Calculated properties

We ran an optimally tuned hybrid (PBE-based, with a spin-orbit correction) on CuAlS$_{2}$ [Pmc2$_{1}$] and found that its theoretical E$_{g}$,dir − E$_{g}$,fund (OT hybrid functional) is 0.00 eV. We ran an optimally tuned hybrid (PBE-based, with a spin-orbit correction) on Mg$_{2}$ZnAs$_{2}$ [P3m1] and found that its theoretical E$_{g}$,dir − E$_{g}$,fund (OT hybrid functional) is 0.29 eV.